Calculated properties

crystal; space group; theory; result
rhombohedral InGa2AlAs4; R3m; GFN1-xTB (tight binding); "unit cell volume (hexagonal axes) 571.5 Å³; number of atoms in the cell 24"
tetragonal Al4AsSb3; P-4m2; TPSS; unit cell volume (8 atoms) 225.1 Å³
tetragonal NiSiP2; P-4m2; DFT (LDA); "unit cell volume 64.71 Å³; number of formula units Z 1; volume per atom 16.18 Å³"
C49 ZrSi2; -; BLYP; "unit cell volume 213.4 Å³; number of formula units Z 4"
triclinic K2SeS4; P-1; HSE06+D3; unit cell volume (Z = 2) 377.4 Å³
WAl3; P4/mmm; PET-OMat-S (machine-learned potential); "unit cell volume (Z = 1) 63.95 Å³; volume per atom 15.99 Å³"
trigonal PtCu2Al; P-3m1; DFT (r2SCAN); "unit cell volume 53.63 Å³; number of atoms in the cell 4"
NH4In2I3; P3m1; DFT (r2SCAN); "unit cell volume 234.5 Å³; number of atoms in the cell 10; volume per atom 23.45 Å³"
cubic Rb6MgCl8; Fm-3m; r²SCAN+rVV10; unit cell volume (60 atoms) 2116 Å³
W2IrRh; P4/mmm; DFT (r2SCAN); "unit cell volume (4 atoms) 59.05 Å³; volume per atom 14.76 Å³"
Si5Ge; P3m1; PET-OMAD-S (machine-learned potential); "unit cell volume 122.5 Å³; number of atoms in the cell 6"
monoclinic Pt4Ag7; Cm; DFT-PBEsol; unit cell volume (22 atoms) 350.0 Å³
OsIr3B; P3m1; DFT (r2SCAN); "unit cell volume 63.55 Å³; number of atoms in the cell 5; volume per atom 12.71 Å³"
monoclinic Fr2Li3IBr4; Cm; DFT (r2SCAN); unit cell volume (20 atoms) 680.5 Å³
triclinic CuHg2GaTe3S; P1; DFT (r2SCAN); "unit cell volume 229.1 Å³; number of formula units Z 1; volume per atom 28.64 Å³"
tetragonal La2PtSiO6; P4/mmm; DFT-PBE; unit cell volume (10 atoms) 126.5 Å³
GaAl3P3Sb; P3m1; DFT (LDA); "unit cell volume 175.6 Å³; number of atoms in the cell 8; volume per atom 21.94 Å³"
rhombohedral Ga7AlN8; R3m; DFT-PBEsol; "unit cell volume (hexagonal axes, 48 atoms) 540.7 Å³; volume per atom 11.26 Å³"
Heusler Ni2TiGa; Fm-3m; MS2; "unit cell volume 197.1 Å³; number of formula units Z 4"
orthorhombic NbRuPdCu; Pmmm; SCAN; "unit cell volume 56.46 Å³; number of atoms in the cell 4"
tetragonal Cu15Ga; P4/mmm; DFT (r2SCAN); "unit cell volume (16 atoms) 185.9 Å³; volume per atom 11.62 Å³"
cubic RhAsPo; P213; DFT (r2SCAN); unit cell volume (12 atoms) 253.1 Å³
cubic TiRhIrIn; F-43m; r²SCAN+rVV10; "unit cell volume 250.0 Å³; number of atoms in the cell 16"
orthorhombic LiCaBi; Pnma; DFT (r2SCAN); unit cell volume (12 atoms) 312.2 Å³